compound  space group  method  maximum polar LO phonon wavenumber [cm⁻¹]
tetragonal AlMg₂AgSe₄  I-42m, no. 121  r²SCAN and r²SCAN+rVV10  386
monoclinic CrFeY₂O₆  P2₁/c, no. 14  r²SCAN+U and HSE06  697